Lu4Si3GeS4 [I-42m] / r²SCAN / volume of the unit cell (24 atoms) 457.6 Å³
Sr3Al2Si3O12 [Ia-3d] / r²SCAN / volume of the unit cell (160 atoms) 1797 Å³ / volume per atom 11.23 Å³